Computed values

Compound & Space group & Method & Result \\
\hline
Sn$_3$Se$_2$Te & P-3m1 & PET-OMAD-S (machine-learned potential) & unit-cell volume 166.8 Å³; number of atoms in the cell 6; volume per atom 27.80 Å³ \\
BaSb$_2$ & P2$_1$/m & PET-OMat-S (machine-learned potential) & conventional cell volume (Z = 2) 218.3 Å³; volume per atom 36.38 Å³ \\